When Sc12Co5Ga (space group Immm, #71) is calculated with r²SCAN, the zz component of the Ga electric-field-gradient tensor in its principal axis system is -4.39 ×10²¹ V/m², the EFG asymmetry parameter η at the Ga site is 0.85, the magnitude of the Ga quadrupole coupling constant is 18.2 MHz and the highest ν_NQR(Ga) is 10.1 MHz.
When MgPSeS2 (space group C2/m, #12) is calculated with r2SCAN+rVV10, the zz component of the Mg electric-field-gradient tensor in its principal axis system is -0.22 ×10²¹ V/m², the EFG asymmetry parameter η at the Mg site is 0.19, the magnitude of the Mg quadrupole coupling constant is 1.08 MHz, the highest ν_NQR(Mg) is 0.322 MHz, the zz component of the P electric-field-gradient tensor in its principal axis system is -0.47 ×10²¹ V/m² and the EFG asymmetry parameter η at the P site is 0.55.
We ran r²SCAN on Zr6TiPd (space group I4/mmm, #139) and found that its zz component of the Ti electric-field-gradient tensor in its principal axis system is -2.77 ×10²¹ V/m², its EFG asymmetry parameter η at the Ti site is 0.00, its magnitude of the Ti quadrupole coupling constant is 16.6 MHz, its highest ν_NQR(Ti) is 3.55 MHz, its zz component of the Pd electric-field-gradient tensor in its principal axis system is 3.82 ×10²¹ V/m² and its EFG asymmetry parameter η at the Pd site is 0.00.
When C8H12ClNO2 (space group Cc) is calculated with r2SCAN+rVV10, the zz component of the N electric-field-gradient tensor in its principal axis system is 3.09 ×10²¹ V/m², the EFG asymmetry parameter η at the N site is 0.19, the magnitude of the N quadrupole coupling constant is 1.53 MHz, the highest ν_NQR(N) is 1.22 MHz, the zz component of the Cl electric-field-gradient tensor in its principal axis system is -3.19 ×10²¹ V/m² and the EFG asymmetry parameter η at the Cl site is 0.54.
We ran r²SCAN on Ti2Co3Zn2 (space group R-3m, #166) and found that its zz component of the Ti electric-field-gradient tensor in its principal axis system is 4.39 ×10²¹ V/m², its EFG asymmetry parameter η at the Ti site is 0.00, its magnitude of the Ti quadrupole coupling constant is 26.2 MHz, its highest ν_NQR(Ti) is 5.62 MHz, its zz component of the Zn electric-field-gradient tensor in its principal axis system is -3.15 ×10²¹ V/m² and its EFG asymmetry parameter η at the Zn site is 0.00.
We ran r2SCAN+rVV10 on Tl6I3ClF2 (space group C2/m, #12) and found that its zz component of the Cl electric-field-gradient tensor in its principal axis system is -2.73 ×10²¹ V/m², its EFG asymmetry parameter η at the Cl site is 0.01, its magnitude of the Cl quadrupole coupling constant is 5.39 MHz, its highest ν_NQR(Cl) is 2.69 MHz, its zz component of the F electric-field-gradient tensor in its principal axis system is -0.75 ×10²¹ V/m² and its EFG asymmetry parameter η at the F site is 0.24.
When KRhP (space group P4/nmm, #129) is calculated with r2SCAN+rVV10, the zz component of the K electric-field-gradient tensor in its principal axis system is -1.35 ×10²¹ V/m², the EFG asymmetry parameter η at the K site is 0.00, the magnitude of the K quadrupole coupling constant is 1.97 MHz, the highest ν_NQR(K) is 0.986 MHz, the zz component of the Rh electric-field-gradient tensor in its principal axis system is 0.97 ×10²¹ V/m² and the EFG asymmetry parameter η at the Rh site is 0.00.
When Ti3Ta2Mn3 (space group Immm) is calculated with r²SCAN, the zz component of the Ta electric-field-gradient tensor in its principal axis system is 7.31 ×10²¹ V/m², the EFG asymmetry parameter η at the Ta site is 0.90, the magnitude of the Ta quadrupole coupling constant is 560 MHz and the highest ν_NQR(Ta) is 110 MHz.
We ran r²SCAN on Ba5GaRh2O11 (space group Pnma) and found that its zz component of the Ga electric-field-gradient tensor in its principal axis system is -5.93 ×10²¹ V/m², its EFG asymmetry parameter η at the Ga site is 0.74, its magnitude of the Ga quadrupole coupling constant is 24.5 MHz and its highest ν_NQR(Ga) is 13.3 MHz.
We ran r²SCAN on YPO4 (space group Cmcm, #63) and found that its zz component of the Y electric-field-gradient tensor in its principal axis system is -6.02 ×10²¹ V/m², its EFG asymmetry parameter η at the Y site is 0.92, its zz component of the P electric-field-gradient tensor in its principal axis system is 0.82 ×10²¹ V/m² and its EFG asymmetry parameter η at the P site is 0.37.
When FrUCl6 (space group R-3m, #166) is calculated with r2SCAN+U, the zz component of the Fr electric-field-gradient tensor in its principal axis system is -1.12 ×10²¹ V/m², the EFG asymmetry parameter η at the Fr site is 0.00, the zz component of the Cl electric-field-gradient tensor in its principal axis system is 5.67 ×10²¹ V/m², the EFG asymmetry parameter η at the Cl site is 0.31, the magnitude of the Cl quadrupole coupling constant is 11.2 MHz and the highest ν_NQR(Cl) is 5.69 MHz.
When NpI3Cl (space group Cmcm, #63) is calculated with r2SCAN+rVV10, the zz component of the Cl electric-field-gradient tensor in its principal axis system is 3.84 ×10²¹ V/m², the EFG asymmetry parameter η at the Cl site is 0.19, the magnitude of the Cl quadrupole coupling constant is 7.59 MHz and the highest ν_NQR(Cl) is 3.82 MHz.
When Ca5Ti2N6 (space group C2/c, #15) is calculated with r²SCAN, the zz component of the Ti electric-field-gradient tensor in its principal axis system is 6.86 ×10²¹ V/m², the EFG asymmetry parameter η at the Ti site is 0.21, the magnitude of the Ti quadrupole coupling constant is 41.0 MHz and the highest ν_NQR(Ti) is 8.74 MHz.
We ran r²SCAN on MoRh2Cu (space group Pmmn, #59) and found that its zz component of the Mo electric-field-gradient tensor in its principal axis system is 2.37 ×10²¹ V/m², its EFG asymmetry parameter η at the Mo site is 0.55, its magnitude of the Mo quadrupole coupling constant is 1.26 MHz, its highest ν_NQR(Mo) is 0.359 MHz, its zz component of the Rh electric-field-gradient tensor in its principal axis system is -2.69 ×10²¹ V/m² and its EFG asymmetry parameter η at the Rh site is 0.11.
We ran r2SCAN+U on CoP4O11 (space group P2_1/c, #14) and found that its zz component of the Co electric-field-gradient tensor in its principal axis system is 8.29 ×10²¹ V/m², its EFG asymmetry parameter η at the Co site is 0.48, its magnitude of the Co quadrupole coupling constant is 84.2 MHz and its highest ν_NQR(Co) is 17.6 MHz.
When Y6Ag5Bi (space group Immm, #71) is calculated with r²SCAN, the zz component of the Bi electric-field-gradient tensor in its principal axis system is -7.84 ×10²¹ V/m², the EFG asymmetry parameter η at the Bi site is 0.25, the magnitude of the Bi quadrupole coupling constant is 80.0 MHz and the highest ν_NQR(Bi) is 13.3 MHz.